First-principles data

At the PBEsol+DMFT level, VZrCN (I41md) (on the lattice of VNbCN) shows a maximum long-time d-shell magnetic moment in the paramagnetic phase of 0.410 Bohr magnetons, a maximum instantaneous local moment of a d shell of 1.799 Bohr magnetons and a m*/m_band of 1.387.